With r²SCAN, we obtain for MnFePt4Ni4 in P2/m, no. 10 (remark: not the ground state) a total magnetic moment of 10.61 μB per formula unit.
With r²SCAN, we obtain for Ir4Zn2GaSi in R-3m a total magnetic moment of 0.00 μB per formula unit.